{"compound": "Pd2RuSe2", "space_group": "Ibam", "method": "r2SCAN", "ω_p [eV]": 2.03, "v_F,rms [×10⁵ m/s]": 2.88, "figure of merit ρ_0λ [×10⁻¹⁶ Ω m²]": 36.6, "lowest plasma frequency ω_p [eV]": 1.76, "maximum Drude plasma frequency [eV]": 2.24, "resistivity scaling figure of merit ρλ for the best axis [×10⁻¹⁶ Ω m²]": 31.3}